DFT results

With PBEsol+DMFT, we obtain for trigonal YTi₂N₃ (P3̄m1, #164) (same cell size and shape as YHf₂N₃) an electronic specific-heat coefficient γ of 7.638 mJ/(mol K²).
Calculations on cubic NbMoCr₄ (F4̄3m, #216) with r2SCAN yield an energy above hull (E_hull) of 282 meV per atom, an atomization energy per atom of 4.10 eV atom⁻¹, a density of states at the Fermi level of 1.14 per eV per atom, a bare linear specific-heat coefficient γ_b of 16.08 mJ/(mol K²) and a ρ_calc of 8.22 g/cm^3.
With r2SCAN, we obtain for trigonal Cs₂PtTeO₆ (P3̄m1, #164) an entropy of lattice vibrations at 50 K of 56 J/(mol K), an entropy of lattice vibrations at 100 K of 112 J/(mol K), an entropy of lattice vibrations at 200 K of 201 J/(mol K), an entropy of lattice vibrations at 298 K of 271 J/(mol K), an entropy of lattice vibrations at 600 K of 423 J/(mol K) and an entropy of lattice vibrations at 1000 K of 545 J/(mol K).
Calculations on rhombohedral CoGe(BO₃)₂ (R3̄, #148) with r2SCAN+U yield an entropy of lattice vibrations at 50 K of 3 J/(mol K), an entropy of lattice vibrations at 100 K of 19 J/(mol K), an entropy of lattice vibrations at 200 K of 71 J/(mol K), an entropy of lattice vibrations at 298 K of 122 J/(mol K), an entropy of lattice vibrations at 600 K of 249 J/(mol K) and an entropy of lattice vibrations at 1000 K of 362 J/(mol K).
Calculations on RuSn (Pm-3m) with PBEsol+DMFT yield an electronic specific-heat coefficient γ of 0.976 mJ/(mol K²).
Calculations on TmBi2O4I (P4/mmm) with r2SCAN yield an isochoric molar heat capacity at 50 K of 56.0 J/(mol K), an isochoric molar heat capacity at 100 K of 99.2 J/(mol K), an isochoric molar heat capacity at 200 K of 148.8 J/(mol K), an isochoric molar heat capacity at 298 K of 171.2 J/(mol K), an isochoric molar heat capacity at 600 K of 191.2 J/(mol K) and an isochoric molar heat capacity at 1000 K of 196.8 J/(mol K).
With r2SCAN, harmonic, we obtain for LaBi2O4Cl (P4/mmm) a r2SCAN ratio of the top to the bottom of the first phonon gap (1 if gapless) of 1, a DFT-r2SCAN zero point energy of 45.0 meV per atom and a r²SCAN-calculated S_vib at 298 K of 229.6 J/(mol K).
With r2SCAN, we obtain for monoclinic La₆CoPtAu₂ (P2₁/c, #14) an energy above hull (E_hull) of 62 meV per atom, an atomization energy per atom of 4.68 eV atom⁻¹, a density of states at the Fermi level of 1.05 per eV per atom, a bare linear specific-heat coefficient γ_b of 24.7 mJ/(mol K²), a ρ_calc of 8.10 g/cm^3 and an E_form (SOC) of -0.605 eV atom⁻¹.
Calculations on amorphous Ni52B40P8 with r2SCAN (remark: a learned potential made the glass) yield a phonon entropy at room temperature of 2.50 k_B per atom and a zero-point vibrational energy of 63.4 meV per atom.
With r2SCAN, we obtain for Y2CrZnC (P4/mmm) an energy above hull (E_hull) of 18 meV per atom, an atomization energy per atom of 4.50 eV atom⁻¹, a density of states at the Fermi level of 0.31 per eV per atom, a bare linear specific-heat coefficient γ_b of 3.60 mJ/(mol K²) and a ρ_calc of 5.27 g/cm^3.
With r2SCAN+rVV10, we obtain for tetragonal NaGaTe₂ (I4/mcm, #140) an entropy of lattice vibrations at 50 K of 32.4 J/(mol K), an entropy of lattice vibrations at 100 K of 77.6 J/(mol K), an entropy of lattice vibrations at 200 K of 138.0 J/(mol K), an entropy of lattice vibrations at 298 K of 176.0 J/(mol K), an entropy of lattice vibrations at 600 K of 244.8 J/(mol K) and an entropy of lattice vibrations at 1000 K of 295.6 J/(mol K).
Experiment gives Ni3B (Pnma) a Sommerfeld coefficient of 11.2 mJ/(mol K²) (single crystal). Calculations on tetragonal Ni₃B (I4̄2m, #121) with PBEsol+DMFT yield an electronic specific-heat coefficient γ of 8.288 mJ/(mol K²).
With a learned potential, harmonic, on a structure that the potential relaxed and DFT didn't, we obtain for TeS2O8 (C2) an upper edge divided by lower edge of the lowest-frequency gap in the phonon spectrum computed with a machine-learning force field (1 without a gap) of 1.02, a ZPE (MLIP) of 94.7 meV per atom and a vibrational entropy at 298 K from a machine-learning potential of 202 J/(mol K).
With r2SCAN, we obtain for monoclinic Ca₂MgIr₂Sn₃ (Cm, #8) an energy above hull (E_hull) of 0.0 meV per atom, an atomization energy per atom of 4.35 eV atom⁻¹, a density of states at the Fermi level of 0.42 per eV per atom, a bare linear specific-heat coefficient γ_b of 7.92 mJ/(mol K²), a ρ_calc of 7.89 g/cm^3 and an E_form (SOC) of -0.601 eV atom⁻¹.
Calculations on tetragonal MgZrGa₂ (P4/mmm, #123) with r2SCAN yield an energy above hull (E_hull) of 8 meV per atom, an atomization energy per atom of 3.75 eV atom⁻¹, a density of states at the Fermi level of 0.27 per eV per atom, a bare linear specific-heat coefficient γ_b of 2.56 mJ/(mol K²) and a ρ_calc of 5.93 g/cm^3.
With r2SCAN, we obtain for tetragonal BaAlSn₃ (I4mm, #107) an energy above hull (E_hull) of 58 meV per atom, an atomization energy per atom of 3.44 eV atom⁻¹, a density of states at the Fermi level of 0.35 per eV per atom, a bare linear specific-heat coefficient γ_b of 4.10 mJ/(mol K²), a ρ_calc of 5.81 g/cm^3 and an E_form (SOC) of -0.360 eV atom⁻¹.